r2SCAN meta-GGA run on Cu4ZnCdSi2S4Se4 in P1, -1% uniaxial strain along [010] finished: longest distance from S to its first shell of neighbours = 2.541 Å, mean transverse strain = 0.302 %
rVV10 run on C32H22CuN8O4S4 in P1, at 4 GPa finished: longest distance from S to its first shell of neighbours = 1.734 Å, change in volume = -14.62 %